Formula & Symmetry & Functional & Occupation n_5s per Sn atom & Occupied Sn 5s band center relative to the Fermi level [eV] & Occupation n_5p per Sn atom & Occupied Sn 5p band center relative to the Fermi level [eV] \\
\hline
Ba$_{4}$InSn & C2/c, #15 & DFT (r2SCAN) & 1.8 & -6.46 & 4.3 & -1.08 \\